Crystal  Space group  Method  Vibrational entropy (50 K) [J/(mol K)]  Vibrational entropy (100 K) [J/(mol K)]  Vibrational entropy (200 K) [J/(mol K)]  Vibrational entropy (298 K) [J/(mol K)]  Vibrational entropy (600 K) [J/(mol K)]  Vibrational entropy (1000 K) [J/(mol K)]  measured
monoclinic Mn$_2$VSbO$_6$  P2$_1$/c  r2SCAN+U  9  43  122  191  342  464  -
trigonal Ca$_2$SF$_2$  P-3m1  DFT (r2SCAN)  5.0  28.5  83.5  126.0  208.5  271.0  -
orthorhombic chromium(II) oxide (CrO)  Cccm  r2SCAN+U  2.0  8.8  24.4  38.0  68.0  92.4  -
monoclinic Na$_2$C$_2$O$_4$N$_8$·3H$_2$O  C2  DFT (r2SCAN)  40  120  262  382  660  912  -
orthorhombic CsGdSiS$_4$  P2$_1$2$_1$2$_1$  r2SCAN+rVV10  35.0  86.8  168.7  227.5  340.9  428.4  -
monoclinic InAlTe$_3$  Cc  r2SCAN+rVV10  43.0  94.0  164.5  211.0  295.5  359.0  -
primitive tetragonal Rh4DyB4  -  DFT (r2SCAN)  18.9  67.5  154.8  223.2  363.6  474.3  -
Ta10Ga6N  P-31m  DFT (r2SCAN)  51  180  398  549  833  1047  -
3R-niobium disulfide (NbS2)  -  r2SCAN+rVV10  4.8  17.7  48.3  72.9  121.5  159.0  NbS2 (phase not stated): standard entropy 71 J/(mol K) (298.15 K)
orthorhombic V$_2$SiO$_4$  Pnma  r2SCAN+U  3.5  18.2  62.3  104.3  203.0  285.6  -
cubic V$_2$Co$_{21}$B$_6$  Fm-3m  DFT (r2SCAN)  20  133  406  629  1088  1447  -
monoclinic CuZn$_2$F$_6$  P2$_1$/c  DFT (r2SCAN)  17.1  62.1  153.9  226.8  370.8  483.3  -